DFT (PBEsol) predicts that WMoHf2O10 (Pm) has a unit cell volume (14 atoms) of 178.8 Å³.
SevenNet-l3i5 (machine-learned potential) gives SiGe9 (Imm2) a cell volume of 467.5 Å³ and a number of atoms in the cell of 20.
r2SCAN+rVV10 gives PbLuO2F (Pnma) a cell volume V (20 atoms) of 317.6 Å³.
DFT (r2SCAN) predicts that ZnTi2C (R-3m) has a unit cell volume (hexagonal axes) of 162.5 Å³ and a number of atoms in the cell of 12.
DFT (PBE) predicts that zinc-blende CdS (F-43m) has a volume of the unit cell of 208.7 Å³, a number of formula units Z of 4 and a volume per atom of 26.09 Å³.
DFT (r2SCAN) gives TiAuGa2 (P4/mmm) a unit-cell volume of 63.52 Å³ and a number of atoms in the cell of 4.
DFT (r2SCAN) gives FeMnB (C2/m) a volume of the conventional unit cell (Z = 4) of 113.2 Å³.
DFT (PBEsol) predicts that AuUSb2 (P4/nmm) (remark: not the ground state) has a volume of the conventional unit cell (Z = 2) of 182.3 Å³.
DFT (PBEsol) predicts that PtNiGe2 (Pmn21) has a cell volume V (Z = 2) of 118.1 Å³.
DFT (r2SCAN) predicts that Cu6Ni5 (C2/m) has a unit cell volume (22 atoms) of 240.7 Å³.
SevenNet-l3i5 (machine-learned potential) predicts that Ti2W2Ge3Si5 (P4mm) has a unit cell volume of 173.8 Å³ and a number of formula units Z of 1.
DFT (PBEsol) predicts that MnNi2Co3 (C2/m) has a volume of the conventional unit cell (12 atoms) of 125.9 Å³.
DFT (r2SCAN) gives IrMg2B2 (Immm) a cell volume V (10 atoms) of 120.5 Å³.
DFT (r2SCAN) predicts that AlGaIn2Sb4 (Cm) has a unit cell volume of 513.0 Å³ and a number of atoms in the cell of 16.
r2SCAN0 predicts that marcasite-type RuP2 (Pnnm) has a unit cell volume of 85.26 Å³, a number of formula units Z of 2 and a volume per atom of 14.21 Å³.
r2SCAN+U predicts that SrPbTi2O6 (Amm2) has a unit-cell volume (20 atoms) of 247.4 Å³.
DFT (r2SCAN) predicts that Co13Zr3Sc2 (P3m1) has a conventional cell volume of 241.7 Å³ and a number of formula units Z of 1.
SevenNet-l3i5 (machine-learned potential) gives L12 Fe3Al (Pm-3m) a conventional cell volume (4 atoms) of 48.52 Å³ and a volume per atom of 12.13 Å³.
MACE-MPA-0 (machine-learned potential) gives SnPb2SrO (P4/mmm) a volume of the unit cell of 129.4 Å³ and a number of atoms in the cell of 5.
PET-OMat-S (machine-learned potential) predicts that In2GaP2Sb (P3m1) has a unit cell volume of 165.6 Å³ and a number of formula units Z of 1.
DFT (PBEsol) gives Pt3Fe8Co (P2/m) a volume of the unit cell (12 atoms) of 147.7 Å³.
DFT (r2SCAN) predicts that Hg5BeSe4Te2 (P3m1) has a volume of the unit cell (12 atoms) of 353.5 Å³ and a volume per atom of 29.46 Å³.
DFT (PBEsol) predicts that SrEuNF (R3m) has a conventional cell volume (hexagonal axes, Z = 3) of 210.0 Å³.
PET-OMAD-S (machine-learned potential) predicts that Pt2Mo-type Ni2V has a unit cell volume (Z = 2) of 65.87 Å³.
DFT (r2SCAN) predicts that BeLuRbS3 (Cmcm) has a cell volume (24 atoms) of 571.4 Å³.
DFT (PBE) predicts that Si2GeSn (P3m1) has a conventional cell volume (4 atoms) of 99.78 Å³.
r2SCAN+D3(BJ) gives cubic CsGeI3 a cell volume (5 atoms) of 207.4 Å³.
hybrid DFT (HSE06) predicts that SnCu8S6 (Pmn21) has a volume of the conventional unit cell (Z = 2) of 531.6 Å³.
DFT-LDA gives ThHfSi2O8 (I-4m2) a unit-cell volume of 282.3 Å³, a number of formula units Z of 2 and a volume per atom of 11.76 Å³.
DFT-LDA predicts that AlAu3 (Immm) has a unit cell volume (8 atoms) of 129.2 Å³.
DFT (r2SCAN) gives Sc3O4 (I4/mmm) a unit cell volume (Z = 2) of 163.2 Å³.
DFT (r2SCAN) gives OsW2B2 (Pnnm) a unit cell volume of 223.2 Å³ and a number of formula units Z of 4.